| Crystal | Symmetry | Theory | Result |
|---|---|---|---|
| Co5Ru | Amm2, no. 38 | r²SCAN | mean Bader basin volume (Co) 10.7 Å³; mean Bader basin volume (Ru) 14.2 Å³ |
| Na3U2NpN6 | C2/m, no. 12 | r²SCAN | mean Bader basin volume (Na) 9.1 Å³; mean Bader basin volume (U) 16.8 Å³; mean Bader basin volume (Np) 17.3 Å³; mean Bader basin volume (N) 16.9 Å³ |
| Ba3PdSn2O9 | P-3m1, no. 164 | r²SCAN | mean Bader basin volume (Ba) 21.3 Å³; mean Bader basin volume (Pd) 10.8 Å³; mean Bader basin volume (Sn) 9.4 Å³; mean Bader basin volume (O) 12.5 Å³ |
| Sr2IrInN | P4/mmm, no. 123 | r²SCAN | mean Bader basin volume (Sr) 19.1 Å³; mean Bader basin volume (Ir) 29.0 Å³; mean Bader basin volume (In) 37.2 Å³; mean Bader basin volume (N) 12.9 Å³ |
| C10H10N4O | Cc | r²SCAN+rVV10 | mean Bader basin volume (C) 10.1 Å³; mean Bader basin volume (H) 5.6 Å³; mean Bader basin volume (O) 15.2 Å³; mean Bader basin volume (N) 14.3 Å³ |
| Rb3Dy3TeS8 | R-3m, no. 166 | r²SCAN+rVV10 | mean Bader basin volume (Rb) 27.8 Å³; mean Bader basin volume (Dy) 15.8 Å³; mean Bader basin volume (Te) 19.7 Å³; mean Bader basin volume (S) 32.5 Å³ |
| K2SnAs2S6 | P-3 | r²SCAN+rVV10 | mean Bader basin volume (K) 21.0 Å³; mean Bader basin volume (Sn) 14.8 Å³; mean Bader basin volume (As) 19.9 Å³; mean Bader basin volume (S) 30.1 Å³ |
| Sc3Ti2Zn3 | Immm, no. 71 | r²SCAN | mean Bader basin volume (Sc) 12.4 Å³; mean Bader basin volume (Ti) 18.5 Å³; mean Bader basin volume (Zn) 24.0 Å³ |